{"formula": "monoclinic ZrHfSe2H4", "sg": "Pm, monoclinic", "xc": "DFT-HSE06", "unit-cell volume [Å³]": 96.33, "number of formula units Z": 1}
{"formula": "monoclinic Sr2SeI2", "sg": "C2/m, monoclinic", "xc": "rev-vdW-DF2", "unit-cell volume [Å³]": 385.4, "number of atoms in the cell": 10}
{"formula": "tetragonal Sn4SSe3", "sg": "P4/mmm, tetragonal", "xc": "DFT-PBEsol", "unit-cell volume [Å³]": 204.7, "number of formula units Z": 1}
{"formula": "tetragonal Ti15PtO32", "sg": "P-4m2, tetragonal", "xc": "DFT-r2SCAN", "unit-cell volume [Å³]": 550.1, "number of atoms in the cell": 48, "volume per atom [Å³]": 11.46}
{"formula": "cubic In2IrLi", "sg": "Fm-3m, cubic", "xc": "DFT (LDA)", "unit-cell volume (Z = 4) [Å³]": 261.7}
{"formula": "Cu2CrCl6", "sg": "R3", "xc": "optPBE-vdW", "unit-cell volume (hexagonal axes, Z = 3) [Å³]": 599.5}
{"formula": "Rb3CO3F", "sg": "P63/m", "xc": "DFT-r2SCAN", "unit-cell volume [Å³]": 296.7, "number of formula units Z": 2}
{"formula": "rhombohedral Ti2NaO2", "sg": "R-3m, rhombohedral", "xc": "DFT-r2SCAN", "unit-cell volume (hexagonal axes, Z = 3) [Å³]": 179.2}
{"formula": "orthorhombic Pt3NiSc2", "sg": "Cmmm, orthorhombic", "xc": "DFT-r2SCAN", "unit-cell volume (Z = 2) [Å³]": 186.7}
{"formula": "Fr3NaBrCl3", "sg": "Amm2", "xc": "DFT-HSE06", "unit-cell volume (16 atoms) [Å³]": 669.2}
{"formula": "orthorhombic Al4Pd2YBa", "sg": "Amm2, orthorhombic", "xc": "r²SCAN+SOC", "unit-cell volume (16 atoms) [Å³]": 349.3}
{"formula": "beta-NiAl", "xc": "DFT-PBE", "unit-cell volume (2 atoms) [Å³]": 24.21}